Simulation summary

Task: estimate the LDA result for In2Al2PSb3 (P3m1).
Answer: cell volume V 228.7 Å³ and number of formula units Z 1

Q: What does r²SCAN give for Sr2CdSi2O7 (P-421m, #113)?
A: The cell volume V is 355.4 Å³ and the number of formula units Z is 2.

Q: What does r²SCAN+rVV10 give for HgMg3STe3 (P3m1)?
A: The cell volume V (8 atoms) is 246.6 Å³.

Q: What does r²SCAN give for cubic Ag2O (Pn-3m)?
A: The cell volume V (6 atoms) is 107.5 Å³.

Q: What does r²SCAN+rVV10 give for Sr2CaAsN (Imma)?
A: The cell volume V is 486.0 Å³ and the number of formula units Z is 4.

Q: What does r²SCAN+D3(BJ) give for ZrMoSnS6 (Cm, #8)?
A: The cell volume V is 380.3 Å³, the number of atoms in the cell is 18 and the volume per atom is 21.13 Å³.

Q: What does r²SCAN give for K2Zr(OH)6 (R-3, #148)?
A: The cell volume V (hexagonal axes, Z = 3) is 479.7 Å³.

Task: estimate the BLYP result for monoclinic CdSiO3.
Answer: cell volume V (60 atoms) 818.4 Å³

Task: estimate the r²SCAN+rVV10 result for RbMgAuS2 (Cmme).
Answer: cell volume V (20 atoms) 500.6 Å³ and volume per atom 25.03 Å³

Task: estimate the r²SCAN result for BaYCu10 (Pmmm).
Answer: cell volume V 187.0 Å³ and number of formula units Z 1

Q: What does PET-OMat-S (machine-learned potential) give for NiAu2Sn2 (P-6m2, #187)?
A: The cell volume V is 98.75 Å³ and the number of formula units Z is 1.

Q: What does r²SCAN+rVV10 give for Cs2PdRh2S4 (Fmmm, #69)?
A: The cell volume V (36 atoms) is 914.4 Å³.

Q: What does r²SCAN give for In5AlP4Bi2 (P3m1)?
A: The cell volume V is 343.0 Å³ and the number of formula units Z is 1.

Q: What does r²SCAN give for ZnSiO3 (R3c, #161)?
A: The cell volume V (hexagonal axes, 30 atoms) is 251.8 Å³ and the volume per atom is 8.392 Å³.

Q: What does LDA give for ZrSi3O8 (P2/m, #10)?
A: The cell volume V (Z = 1) is 106.3 Å³.

Q: What does SevenNet-l3i5 (machine-learned potential) give for Ge2Te3 (P1)?
A: The cell volume V is 308.7 Å³ and the number of atoms in the cell is 10.